DFT results

* ScRh3C (Pm-3m): r²SCAN unit cell volume 67.40 Å³, number of atoms in the cell 5
* K2Ca2PoO6 (C2/m): r²SCAN unit-cell volume 375.3 Å³, number of formula units Z 2
* Zr2NS2 (P-3m1): r²SCAN unit cell volume 92.25 Å³, number of formula units Z 1
* La4Zn5P (P-1): r²SCAN cell volume V (80 atoms) 1961 Å³
* Y2Ni4IrAs3 (P-4m2): r²SCAN unit-cell volume 156.8 Å³, number of atoms in the cell 10, volume per atom 15.68 Å³
* Mg4Au3Ga (P4/mmm): r²SCAN conventional cell volume (Z = 1) 142.2 Å³
* BaCaTc2O6 (I4/mcm): r²SCAN conventional cell volume 500.0 Å³, number of formula units Z 4, volume per atom 12.50 Å³
* Sr3LaO4 (P4/mmm): r²SCAN conventional cell volume (Z = 1) 136.7 Å³
* GaSc3N3As (P3m1): HSE12s volume of the unit cell (8 atoms) 128.1 Å³
* InAlGa3P3As2 (Cm): PET-MAD-S 1.6 (machine-learned potential) unit cell volume 446.6 Å³, number of formula units Z 2, volume per atom 22.33 Å³
* LiSrH2F (P-3m1): r²SCAN unit cell volume 165.3 Å³, number of atoms in the cell 15
* LiAuTl (P63/mmc): r²SCAN unit cell volume (6 atoms) 122.0 Å³
* AgIn2PSe2 (I-4m2): r²SCAN unit cell volume (12 atoms) 327.5 Å³, volume per atom 27.29 Å³
* NaTlCl2 (R-3m): r²SCAN+rVV10 volume of the unit cell (hexagonal axes, Z = 3) 316.6 Å³
* TaNbMo (I4mm): GGA-PBEsol unit cell volume 100.2 Å³, number of atoms in the cell 6
* ScIr2Al (Fm-3m): r²SCAN cell volume (Z = 4) 238.4 Å³
* rutile VO2: r²SCAN cell volume 58.58 Å³, number of formula units Z 2
* CaBiSe3 (C2/m): GGA-PBEsol volume of the conventional unit cell (Z = 4) 603.3 Å³, volume per atom 30.16 Å³
* Sc2TeSe (R-3m): r²SCAN unit cell volume (hexagonal axes) 274.2 Å³, number of atoms in the cell 12, volume per atom 22.85 Å³
* TiAg (Pm-3m): HSE unit cell volume (2 atoms) 35.40 Å³, volume per atom 17.70 Å³
* GaBP2 (P3m1): GGA-PBEsol unit cell volume 62.24 Å³, number of formula units Z 1, volume per atom 15.56 Å³
* CdPbO2 (P4mm): vdW-DF-C09 cell volume V (Z = 1) 66.55 Å³
* Hf2SbS5I (C2/m): r²SCAN+rVV10 volume of the conventional unit cell 922.0 Å³, number of atoms in the cell 36
* BeSiN2 (Pca2_1): r²SCAN unit cell volume 137.2 Å³, number of formula units Z 4, volume per atom 8.572 Å³
* GaGeO3 (C2/c): HSE cell volume V (40 atoms) 490.0 Å³
* Zr2TiPtSi4 (Pm): PET-OMat-S (machine-learned potential) volume of the unit cell 130.3 Å³, number of formula units Z 1
* Y2ZnNiSe5 (R3m): r²SCAN+rVV10 volume of the unit cell (hexagonal axes) 5352 Å³, number of atoms in the cell 216
* CuMnO2 (P-1): HSE cell volume (4 atoms) 46.64 Å³
* Pu2InGe (P4/mmm): r²SCAN (remark: not the ground state) unit cell volume 97.61 Å³, number of atoms in the cell 4
* Ba2CdAs2 (Ibam): r²SCAN unit cell volume (20 atoms) 658.1 Å³
* GeSiN2O (Cc): MACE-MPA-0 (machine-learned potential) unit-cell volume 528.6 Å³, number of formula units Z 8
* HfSnWSe6 (P3m1): r²SCAN+rVV10 volume of the unit cell (Z = 1) 214.4 Å³